DFT results

* AlPuO3 (Pm-3m): r2SCAN meta-GGA E(VB) − E(VB−1) in the spin channel of the valence-band maximum 0.95 eV
* orthorhombic RhAsS (Pca21): r2SCAN meta-GGA Raman shift of the strongest line 213 cm-1, integrated intensity of the strongest Raman line as a percentage of the total 32, Raman scattering efficiency of the most intense mode 3100 ×10⁻⁹ per cm per sr, Raman scattering efficiency dS/dΩ summed over all modes 9700 ×10⁻⁹ per cm per sr, mean optical dielectric constant 16.33
* monoclinic LiFeP2O7 (lithium iron(III) pyrophosphate) (C2): r2SCAN+U shifted to the HSE06 gap direct-transition absorption onset at α = 1 × 10⁴ cm⁻¹ 4.06 eV, computed absorption edge offset above E_g 0.00 eV, direct-transition absorption onset at α = 10 × 10⁴ cm⁻¹ 4.18 eV, linear absorption coefficient (direct transitions, 589 nm) 0.00 per μm, ideal PCE at 0.5 μm absorber thickness (direct transitions only) 0.0 %
* triclinic RbPd(SO4)2 (P-1): r2SCAN meta-GGA mean-field ordering temperature 61 K, Curie–Weiss temperature 60 K
* Sr2Rh4NiBi3 (P-4m2): mBEEF mean density of states in a window of roughly ±0.2 eV centred on E_F 0.586 states/eV per atom, spin polarisation of the electronic states near the Fermi level -23.41 %, max. atomic spin moment m_s 1.034 Bohr magnetons
* monoclinic PdPtSe4 (P21/c), 1 + 1 superlattice: DFT-LDA (remark: doubtful: it includes the strain energy of another functional's geometry) ΔH_f -0.3 eV per atom
* amorphous B58Si42 at 2.279 g/cm³: r2SCAN+rVV10 (remark: a learned potential made the glass; this method failed its lab check; its conductivities tend to be low) 100 K thermal conductivity by the Allen-Feldman (AF) method 0.396 W/(m K), 150 K thermal conductivity by the Allen-Feldman (AF) method 0.564 W/(m K), 200 K thermal conductivity by the Allen-Feldman (AF) method 0.670 W/(m K), 250 K thermal conductivity by the Allen-Feldman (AF) method 0.737 W/(m K), 400 K thermal conductivity by the Allen-Feldman (AF) method 0.833 W/(m K), 500 K thermal conductivity by the Allen-Feldman (AF) method 0.860 W/(m K)
* C5H3Cl2HgI2N (C2/c): r2SCAN+rVV10 d_NN(C–H) 1.08 Å, d_NN(C–N) 1.33 Å, minimum C–C interatomic distance 1.39 Å, d_NN(C–Cl) 1.72 Å, d_NN(Hg–N) 2.52 Å, d_NN(Hg–I) 2.66 Å